First-principles data

Meep, on r²SCAN with the gap of HSE06 run on TiGeO4 (space group P-421m) finished: metalens zone efficiency at 633 nm = 41.7 %